DFT results

crystal	symmetry	experiment	theory	molar heat capacity at constant volume at 50 K [J/(mol K)]	molar heat capacity at constant volume at 100 K [J/(mol K)]	molar heat capacity at constant volume at 200 K [J/(mol K)]	molar heat capacity at constant volume at 298 K [J/(mol K)]	molar heat capacity at constant volume at 600 K [J/(mol K)]	molar heat capacity at constant volume at 1000 K [J/(mol K)]
Cu2MgSe2	No. 166	-	r²SCAN	47.0	88.0	113.0	119.0	123.5	124.0
Cs3In2Br9	No. 194	-	r2SCAN+rVV10	217	297	333	342	347	349
ullmannite-type PdSbS	No. 198	-	r²SCAN	21.6	47.7	65.7	70.5	73.8	74.4
Nb3SiC	No. 63	-	r²SCAN	13.5	47.0	85.5	102.5	118.0	122.0
W2Co21B6	No. 225	-	r²SCAN	75	278	510	603	690	710
RbZn4P3	P4/mmm	-	r²SCAN	72.0	128.8	173.6	186.4	196.0	198.4
Rb2LiRhBr6	No. 164	-	r2SCAN+rVV10	124	190	230	240	247	249
C3H4CuN3S	No. 14	-	r2SCAN+rVV10	26	62	104	134	200	244
CaHI	No. 129	-	r2SCAN+rVV10	22.8	38.1	48.0	54.6	66.6	71.4
PtN2Se2	No. 12	-	r2SCAN+rVV10	47.0	83.5	106.0	111.5	116.0	119.5
CuO	No. 131	CuO (C2/c): heat capacity = 42.2 J/(mol K) (298 K, printed as molar C_V)	r²SCAN	6.0	16.4	31.6	39.4	46.8	48.8
Er3Al5O12	No. 230	-	r²SCAN	34	108	256	346	450	480
MnSnO4	I-4m2	-	r2SCAN+U	13.2	42.0	85.8	110.4	137.4	144.6
C4H10Hg2O6P2	No. 14	-	r2SCAN+rVV10	77	137	209	269	401	485
ZnSbF7	No. 74	-	r²SCAN	51.3	99.9	155.7	183.6	211.5	219.6
In3PO4	No. 173	-	r²SCAN	66.4	103.2	136.0	155.2	182.4	192.8